Ir3YB (Pm-3m, cubic); r²SCAN; wavelength (dip in reflectance): 650 nm; reflectance (dip in reflectance): 43 %
Sr2PtAg3Sn4 (P-4m2); r²SCAN; wavelength (dip in reflectance): 520 nm; reflectance (dip in reflectance): 38 %
Pt2LaCa2 (P2_1/m, monoclinic); r²SCAN; wavelength (dip in reflectance): 450 nm; reflectance (dip in reflectance): 33 %
Ga2Ru3Hf2 (C2/m, monoclinic); r²SCAN; wavelength (dip in reflectance): 480 nm; reflectance (dip in reflectance): 47 %
InAg4Ba2Ge3 (P-4m2, tetragonal); r²SCAN; wavelength (dip in reflectance): 480 nm; reflectance (dip in reflectance): 37 %
PdCo2Ti3 (P4/mmm, tetragonal); r²SCAN; wavelength (dip in reflectance): 550 nm; reflectance (dip in reflectance): 44 %
CuBa2AsP (Pmmn, orthorhombic); r2SCAN+rVV10; wavelength (dip in reflectance): 700 nm; reflectance (dip in reflectance): 30 %
Mg2GeBi (R3m, rhombohedral); r2SCAN+rVV10; wavelength (dip in reflectance): 710 nm; reflectance (dip in reflectance): 33 %
Ti4Co3Ni (R-3m); r²SCAN; wavelength (dip in reflectance): 570 nm; reflectance (dip in reflectance): 44 %
Bi2Ga2Ba (I4/mmm, tetragonal); r2SCAN+rVV10; wavelength (dip in reflectance): 660 nm; reflectance (dip in reflectance): 45 %
cubic barium ruthenate; r²SCAN; wavelength (dip in reflectance): 700 nm; reflectance (dip in reflectance): 6 %
Bi2Pd3Se2 (I2_13, cubic); r²SCAN; wavelength (dip in reflectance): 540 nm; reflectance (dip in reflectance): 48 %
AlGa4Mg2Sr (R-3m, rhombohedral); r²SCAN; wavelength (dip in reflectance): 390 nm; reflectance (dip in reflectance): 71 %
Ru5Zr4Y (P4/mmm, tetragonal); r²SCAN; wavelength (dip in reflectance): 480 nm; reflectance (dip in reflectance): 46 %
TaRu (Cmmm); r²SCAN; wavelength (dip in reflectance): 500 nm; reflectance (dip in reflectance): 52 %
AuRhSr2Ba6 (Fm-3m, cubic); r²SCAN; wavelength (dip in reflectance): 460 nm; reflectance (dip in reflectance): 43 %
Au6Sr2Ba (P6/mmm, hexagonal); r²SCAN; wavelength (dip in reflectance): 420 nm; reflectance (dip in reflectance): 29 %
Al2Pt3La (P6/mmm, hexagonal); r²SCAN; wavelength (dip in reflectance): 510 nm; reflectance (dip in reflectance): 51 %
Al6MoHf (P4/mmm, tetragonal); r²SCAN; wavelength (dip in reflectance): 560 nm; reflectance (dip in reflectance): 48 %
PtLaSr (P4/mmm, tetragonal); r²SCAN; wavelength (dip in reflectance): 430 nm; reflectance (dip in reflectance): 29 %
Ag2Au9Zn (P4/mmm); r²SCAN; wavelength (dip in reflectance): 450 nm; reflectance (dip in reflectance): 42 %
NiNb4Si (P4/mcc, tetragonal); r²SCAN; wavelength (dip in reflectance): 400 nm; reflectance (dip in reflectance): 52 %
CoInAs (Pmn21); r²SCAN; wavelength (dip in reflectance): 500 nm; reflectance (dip in reflectance): 52 %
Au4PdCa5 (P4/mmm, tetragonal); r²SCAN; wavelength (dip in reflectance): 520 nm; reflectance (dip in reflectance): 48 %
AuK3I (P2_1/m, monoclinic); r2SCAN+rVV10; wavelength (dip in reflectance): 730 nm; reflectance (dip in reflectance): 13 %
ThAs (Fm-3m); r2SCAN+rVV10; wavelength (dip in reflectance): 660 nm; reflectance (dip in reflectance): 18 %
Ir5Ta4Hf (P4/mmm, tetragonal); r²SCAN; wavelength (dip in reflectance): 740 nm; reflectance (dip in reflectance): 36 %
PmPo (Fm-3m); r2SCAN+rVV10; wavelength (dip in reflectance): 530 nm; reflectance (dip in reflectance): 13 %
Mg8CaBa3 (R3m, rhombohedral); r²SCAN; wavelength (dip in reflectance): 480 nm; reflectance (dip in reflectance): 51 %
Mg2CuIn (Amm2); r²SCAN; wavelength (dip in reflectance): 530 nm; reflectance (dip in reflectance): 73 %
GaFe3 (I4/mmm, tetragonal); r²SCAN; wavelength (dip in reflectance): 460 nm; reflectance (dip in reflectance): 50 %
Fe2Co3 (I4/mmm); r²SCAN; wavelength (dip in reflectance): 520 nm; reflectance (dip in reflectance): 48 %